Compound; Symmetry; Functional; Remark; Result
Ba₂Mg₃Si; R-3m, no. 166; HSEsol; -; unit cell volume (hexagonal axes, Z = 3) 515.7 Å³
GeSe₂; C222₁, no. 20; PBEsol+D3(BJ); doubtful: it relaxed to a cell whose proportions differ from the given one's by over 8%; "volume of the unit cell 648.3 Å³; number of atoms in the cell 24"
Li₂BaEr₄Te₆; R3m, no. 160; r²SCAN; -; volume of the conventional unit cell (hexagonal axes, 39 atoms) 1123 Å³
NaAuCl₆; C2/m, no. 12; r2SCAN+rVV10; -; cell volume (16 atoms) 458.7 Å³
CdHg2BeS4; Cm; HSE; -; "unit cell volume 358.6 Å³; number of formula units Z 2"
Pb₆Te₃SeBr₄; P1, no. 1; GGA-PBEsol; -; cell volume V (Z = 1) 497.7 Å³
Li₂WO₄; R-3, no. 148; PET-MAD (a learned potential that was trained on r2SCAN), at its own relaxed structure and not DFT's; -; "conventional cell volume (hexagonal axes, Z = 18) 1696 Å³; volume per atom 13.46 Å³"
Sr₃PdAl₃Ge₂; P-62m, no. 189; SG4; -; "volume of the unit cell 201.5 Å³; number of formula units Z 1"
Pd₃Zn; Pm-3m, no. 221; r²SCAN; -; "unit cell volume 58.08 Å³; number of atoms in the cell 4"
K₇Li₄Ca₄Ag₄; I4/mmm, no. 139; r²SCAN; -; volume of the conventional unit cell (Z = 2) 1563 Å³
Nb6VZn; I4/mmm; PET-OMat-S (machine-learned potential); -; "unit cell volume 277.7 Å³; number of formula units Z 2; volume per atom 17.36 Å³"
GaRh₃S₆; P2₁, no. 4; HSE; -; "unit cell volume 318.6 Å³; number of formula units Z 2"
CuGaBTe₄; I-4, no. 82; AM05; -; "cell volume V 363.1 Å³; number of atoms in the cell 14; volume per atom 25.93 Å³"
PbSnSTe; P2₁/m, no. 11; GGA-PBEsol; -; volume of the unit cell (Z = 2) 224.7 Å³
SnCd₃O₄; P3m1, no. 156; GGA-PBEsol; -; "unit-cell volume 132.3 Å³; number of atoms in the cell 8; volume per atom 16.54 Å³"
ScIrPd; Imma, no. 74; MACE-MPA-0 (machine-learned potential); -; "unit cell volume 206.8 Å³; number of formula units Z 4"